| formula | symmetry | case | functional | remark | result |
|---|---|---|---|---|---|
| Al3AsSb2 | I-4m2, #119 | neutral vacancy on the As sublattice, 54-atom cell | LDA | doubtful | cell spin magnetic moment 0.499 μB; largest single-site spin moment (m_max) 0.084 μB |
| Cs2I4Te | I4/mmm, #139 | neutral vacancy on the Te sublattice, 28-atom cell | LDA | doubtful | cell spin magnetic moment 0.000 μB |
| wurtz-stannite Ag2CdS4Si | - | Ga incorporated on the Cd sublattice, 1 in 4 | SCAN+rVV10 | - | cell spin magnetic moment 0.998 μB; largest single-site spin moment (m_max) 0.296 μB |
| UO2 | Fm-3m | neutral O vacancy, 24-atom cell | r2SCAN | - | cell spin magnetic moment 16.43 μB; largest single-site spin moment (m_max) 2.100 μB |
| ordered Mg0.25Cd0.75Te | P-43m, #215 | Sb incorporated on the Te sublattice, 1 in 16 | AM05 | doubtful | cell spin magnetic moment 0.474 μB; largest single-site spin moment (m_max) 0.135 μB |
| In2Al2N3P | Pm | neutral In vacancy (next to 2 N and 2 P), under -2.4% of biaxial strain in the (001) plane (on the ordered crystal's own axes), 32-atom cell | PBEsol | - | cell spin magnetic moment 1 μB; largest single-site spin moment (m_max) 0.344 μB |
| Al4As6GaIn | P3m1, #156 | neutral vacancy on the Ga sublattice, 48-atom cell | LDA | doubtful: the moment doesn't fit the electron count, so bands are partly filled on this k-mesh | cell spin magnetic moment 0.776 μB; largest single-site spin moment (m_max) 0.167 μB |
| LiHfPtAl | F-43m | Cd substituting for Al, 1 in 8 | LDA | doubtful: the moment doesn't fit the electron count, so bands are partly filled on this k-mesh | cell spin magnetic moment 0.513 μB; largest single-site spin moment (m_max) 0.042 μB |
| CrPO5 | - | Si substituting for P in a sheet, 1 in 4 | PBEsol+SOC | - | cell spin magnetic moment 3 μB; largest single-site spin moment (m_max) 0.755 μB; highest atom-resolved orbital moment m_L in absolute value 0.019 μB |
| Fe2GeHf | Fm-3m, #225 | neutral vacancy on the Hf sublattice, 32-atom cell | LDA | doubtful: the moment doesn't fit the electron count, so bands are partly filled on this k-mesh | cell spin magnetic moment 8.767 μB; largest single-site spin moment (m_max) 1.234 μB |
| Cs4Fe2O5 | C2/c, #15 | neutral vacancy on the Cs sublattice (6-fold site), 44-atom cell | PBEsol | not the ground state | cell spin magnetic moment 39 μB; largest single-site spin moment (m_max) 3.474 μB |
| In5Ga2P5As2 | Cm | neutral As vacancy (next to 3 Ga and 1 In), 42-atom cell | r2SCAN+D3(BJ)-ATM | doubtful | cell spin magnetic moment 0.333 μB; largest single-site spin moment (m_max) 0.045 μB |
| mercury(II) tungstate | C2/c, #15 | N incorporated on the O sublattice (4-fold site), 1 in 16 | r2SCAN+rVV10 | - | cell spin magnetic moment 1 μB; largest single-site spin moment (m_max) 0.698 μB |
| Hf2NbO8Ti | Cmm2, #35 | neutral vacancy on the Hf sublattice (site 1 of 2), 24-atom cell | r2SCAN | doubtful | cell spin magnetic moment 1.994 μB; largest single-site spin moment (m_max) 0.757 μB |
| hexagonal magnesium boron nitride | - | Se incorporated on the B sublattice, 12.5% Se | r2SCAN | - | cell spin magnetic moment 1 μB; largest single-site spin moment (m_max) 0.191 μB |
| As2Ga3P | P3m1, #156 | Te incorporated on the P sublattice (site 2 of 2), 25% Te | DD-RSH-CAM | doubtful | cell spin magnetic moment 0.000 μB; largest single-site spin moment (m_max) 0.000 μB |
| Cu3O8P2 | R3, #146 | Sn incorporated on the P sublattice (site 1 of 2), 1 in 4 | PBEsol+U | not the ground state | cell spin magnetic moment 5 μB; largest single-site spin moment (m_max) 0.689 μB |
| Ba3NiO4 | R-3c | Na substituting for Ba, 1 in 12 | r2SCAN | - | cell spin magnetic moment 9 μB; largest single-site spin moment (m_max) 1.548 μB |
| K5LiSb2 | R-3m | Cd substituting for Li, 1 in 4 | MS-PBEl | doubtful: the moment doesn't fit the electron count, so bands are partly filled on this k-mesh | cell spin magnetic moment 0.750 μB; largest single-site spin moment (m_max) 0.038 μB |
| AlBN2 | P-4m2, #115 | neutral vacancy on the N sublattice (next to 2 Al and 2 B), 32-atom cell | mBJ | doubtful | cell spin magnetic moment 0.500 μB; largest single-site spin moment (m_max) 0.122 μB |
| Br3Hg2Te | P2_1/c, #14 | In incorporated on the Hg sublattice (4-fold site), 6.25% In | PBEsol+D3 | - | cell spin magnetic moment 1 μB; largest single-site spin moment (m_max) 0.179 μB |
| TiBiAl2O6 | R3 | neutral Ti vacancy, 40-atom cell | BEEF-vdW | - | cell spin magnetic moment 0.001 μB; largest single-site spin moment (m_max) 0.000 μB |
| nickel orthovanadate | Cmce, #64 | Li incorporated on the vanadium sublattice, 1 in 4 | SOGGA | doubtful: the moment doesn't fit the electron count, so bands are partly filled on this k-mesh | cell spin magnetic moment 9.798 μB; largest single-site spin moment (m_max) 1.471 μB |